AlPtLa (101) surface (Pnma, No. 62), terminated by La over Pt by DFT (r2SCAN) → mean in-plane tensile surface stress 2.1 N/m
Al3Rh2NiZr2Hf (010) surface (Amm2, No. 38), terminated by Zr over Rh by DFT (r2SCAN) → mean in-plane tensile surface stress 1.7 N/m
PrNaTe2 (210) surface (Fd-3m, No. 227), terminated by Pr0.5Te0.5 (out of PrNaTe2) over NaPr0.5Te1.5 (out of PrNaTe2) and PrNaTe2 by r²SCAN+rVV10 (remark: 4f levels left out) → mean in-plane tensile surface stress 0.1 N/m
SnAg3 (101) surface (I4/mmm, No. 139), terminated by half a plane of Sn over Ag by DFT (r2SCAN) → mean in-plane tensile surface stress 0.9 N/m
RhPb (P6/mmm), (0001) surface, ending in half a plane of Pb over Rh3Pb by DFT (r2SCAN) → mean in-plane tensile surface stress 1.9 N/m
InAu2Tm2 (100) surface (P4/mbm, No. 127), terminated by half a plane of In over Au by DFT (r2SCAN) → mean in-plane tensile surface stress 2.0 N/m
AlGaBaTe4 (210) surface (P4/nbm, No. 125), terminated by BaTe (out of BaGaAlTe2) over Te, GaAlTe (out of BaGaAlTe2) and Te by r²SCAN+rVV10 → mean in-plane tensile surface stress 0.1 N/m
pyrite-type ruthenium diselenide (111) surface, terminated by 3 Se over Se by DFT (r2SCAN) → mean in-plane tensile surface stress 0.3 N/m
NiTmGe2 (001) surface (Cmcm, No. 63), terminated by NiTmGe2 over NiTmGe2 by DFT (r2SCAN) → mean in-plane tensile surface stress 2.5 N/m
CaSi2 (I41/amd), (001) surface, ending in half a plane of Ca over Si by DFT (r2SCAN) → mean in-plane tensile surface stress 3.2 N/m
Cu2Mg2Sr3P4 (0001) surface (P-3m1, No. 164), terminated by Mg over P by DFT (r2SCAN) → mean in-plane tensile surface stress 0.9 N/m
Ru6Nb7B8 (10-10) surface (P6/m, No. 175), terminated by Ru over NbRu by DFT (r2SCAN) → mean in-plane tensile surface stress 3.7 N/m